First-principles data

According to HSE06, sodium tetracyanidoborate (NaBC4N4) (Fd-3m) has a computed E_g of 8.2 eV.

At the r²SCAN level, beryllium gallium nitride (Be2GaN) (P6_3/mmc) shows a mass density of 4.23 g/cc, an energy relative to the most stable decomposition products of 325 meV atom⁻¹, a cohesive energy of 4.24 eV per atom and a density of states at the Fermi level of 0.20 per eV per atom.

At the r²SCAN level, a neutral tungsten antisite on the zirconium site in zirconium tungsten nitride (ZrWN2) (P-6m2) (32-atom cell, from the pure elements) shows a defect formation energy of 3.4 eV.

According to r²SCAN, chromium cobalt phosphide (CrCo5P) (P4/mmm) has an unscreened intraband plasma energy of 3.35 eV, a lowest unscreened intraband plasma energy over electric-field directions of 3.01 eV, an energy of the lowest-lying plasmon of 18.89 eV, a −ε_1/ε_2 at 633 nm of 0.08, a solar energy absorption of an opaque layer of 36 % and a visible light transmission (VLT) through a 10 nm film of 13 %.

At the r²SCAN level, a defect pair of an antimony-for-silicon substitution and a boron-for-silicon substitution in zinc-blende SiGe (an ordered alloy) (remark: B_Si(-1) can rearrange into a lower defect) shows an E_bind (positive means attraction) for (B_Si–Sb_Si)⁰ formed from B_Si⁻ + Sb_Si⁺ of 0.35 eV.

At the SevenNet-l3i5 (machine-learned potential) level, IrPdNi2Si2 (P4mm) (remark: without LO-TO splitting) shows a maximum zone-center phonon frequency (no LO-TO splitting) of 423 cm⁻¹.

According to PBEsol, In2SbS (P4/mmm) has a mean atomic volume of 25 Å³ per atom.

According to r²SCAN+rVV10, a CaS(100)/NaN3(01-12) junction has an ideal work of separation (W_sep) of 0.399 J/m^2, a minimum distance across the interface d_min of 2.54 Å and an interfacial dipole shift of 0.576 eV.